Simulation summary

We ran r²SCAN on Hf3CoPd2Zn3 (No. 189) and found that its mean interband ε2 from 800 to 2500 nm is 35.